Simulation summary

| Compound | Space group | Theory | Result |
|---|---|---|---|
| tetragonal TaVSi2Sb2 | P4mm | vdW-DF3-opt1 | conventional cell volume (6 atoms) 103.3 Å³ |
| orthorhombic cesium lithium fluoride CsLiF2 | Cmcm | r2SCAN | conventional cell volume 278.2 Å³; number of formula units Z 4 |
| W3Mo | R-3m | r2SCAN | conventional cell volume (hexagonal axes, 12 atoms) 190.9 Å³ |
| monoclinic InAl3PAs3 | Pm | PBEsol | conventional cell volume 187.5 Å³; number of formula units Z 1; volume per atom 23.43 Å³ |
| orthorhombic intermetallic V3Pt2 | Fmmm | PET-OMat-S (machine-learned potential) | conventional cell volume 284.4 Å³; number of atoms in the cell 20 |
| hexagonal ytterbium gold arsenide YbAuAs | P63/mmc | r2SCAN | conventional cell volume 130.1 Å³; number of formula units Z 2 |
| orthorhombic lithium titanium manganese oxide Li2TiMn3O8 | Cmc21 | PBE+U | conventional cell volume 578.5 Å³; number of formula units Z 4; volume per atom 10.33 Å³ |
| tetragonal Sr2ZnBN3 | P4/mmm | r2SCAN | conventional cell volume 110.6 Å³; number of atoms in the cell 7 |